Computed values

According to DFT-r2SCAN, MgFe₂Pd₉ [P4/mmm] has a log moment slope with log volume of 0.19 and a hydrostatic bulk modulus of 168 GPa.

According to r2SCAN+rVV10, Ca6PtTe2 [P-62m] has a formation energy of -1.02 eV per atom.

At the DFT-r2SCAN level, RhZn₂Ge [P6₃/mmc] shows a mean Bader basin volume (Rh) of 18.1 Å³, a mean Bader basin volume (Zn) of 13.2 Å³ and a mean Bader basin volume (Ge) of 16.1 Å³.

According to r2SCAN+rVV10, MgHg2Te3 [Cmc21] has a mean Bader charge (Mg) of 1.60 e, a mean Bader charge (Hg) of 0.19 e and a mean Bader charge (Te) of -0.66 e.

At the DFT-r2SCAN level, the Ca 2p core level of BaCaSn [Pnma] (reference: calcium, in space group 225) shows a binding energy from the valence band top of 345.72 eV, a binding energy shift of -0.48 eV, an initial state part of the shift of -0.91 eV and a screening part of the shift of 0.43 eV.

At the DFT-r2SCAN level, SrYAu₂Ge₂ [P-3m1] shows a states at the Fermi level of 0.68 per eV per atom.

According to DFT-r2SCAN, Ti₃SnC₂ MAX phase has a density of 5.97 g/cm³, an energy above competing phases of -16 meV/atom, a cohesive energy of 6.32 eV/atom and a states at Fermi level of 0.33 per eV per atom. In the lab, it shows a density of 5.95 g/cm³ (theoretical density from lattice parameters).

According to r2SCAN with spin–orbit coupling, n-type carriers in InSiSe₃ [P-31m] has a highest power factor over relaxation time (with a coefficient of at least 100 microvolt per K, 300 K) of 1.6 ×10¹⁰ W/(m K² s) and a highest power factor over relaxation time (with a coefficient of at least 100 microvolt per K, 600 K) of 20 ×10¹⁰ W/(m K² s).

According to r2SCAN shifted to the HSE06 gap, Li₂V(AsO₄)(CO₃) [P2₁/m] has a refractive index at 589 nm (at 30° from a) of 1.69, a refractive index at 589 nm (along b) of 1.69 and a refractive index at 589 nm (at 27° from c) of 1.75.

According to DFT-r2SCAN, Ta4Ru5Rh [C2/m] has a shear modulus of 118 GPa, a Young's modulus of 309 GPa, a Poisson ratio of 0.31, a density of 14.4 g/cm³, a hydrostatic bulk modulus of 276 GPa and a universal anisotropy index of 0.20.

At the SCAN level, SrGeCl6 [R-3m] shows an electron effective mass of 0.41 electron masses.

At the DFT-r2SCAN level, NaNiIO₆ [P312] shows a quadrupole coupling size (Ni) of 3.39 MHz, a highest NQR line (Ni) of 1.70 MHz, a field gradient Vzz (I) of 4.22 ×10²¹ V/m², a field gradient's asymmetry (I) of 0.00, a quadrupole coupling size (I) of 70.2 MHz and a highest NQR line (I) of 21.1 MHz.

According to DFT-r2SCAN, Zr₅CuBi₃ [P6₃/mcm] has a plasma energy (a) of 2.1 eV and a plasma energy (c) of 3.9 eV.

At the r2SCAN+rVV10 level, Mg4In3Bi4 [Immm] shows a resistivity times mean free path along worst axis of 42.9 ×10⁻¹⁶ Ω m².

According to r2SCAN+rVV10, niobium(IV) telluride (NbTe₂) [R3m] has an electrons per atom (filled shells, Nb 4d) of 4.3, a band centre from the Fermi level (filled shells, Nb 4d) of -2.37 eV, an electrons per atom (filled shells, Te 5s) of 1.8, a band centre from the Fermi level (filled shells, Te 5s) of -11.16 eV, an electrons per atom (filled shells, Te 5p) of 4.2 and a band centre from the Fermi level (filled shells, Te 5p) of -2.78 eV.

According to DFT-r2SCAN, BeSnAsP [Cc] has a lattice thermal conductivity along a at 300 K by the Boltzmann equation in r2SCAN of 27.39 W/(m K), a lattice thermal conductivity along b at 300 K by the Boltzmann equation in r2SCAN of 28.19 W/(m K), a lattice thermal conductivity along c at 300 K by the Boltzmann equation in r2SCAN of 26.74 W/(m K), a free path beyond which half of the heat is carried at 300 K by the Boltzmann equation in r2SCAN of 462.0 nm, a mean lattice thermal conductivity with one isotope of each element at 300 K by the Boltzmann equation in r2SCAN of 29.83 W/(m K) and a share of the heat-carrying phonons' scattering that is by four-phonon collisions at 300 K by the Boltzmann equation in r2SCAN of 5.8 %.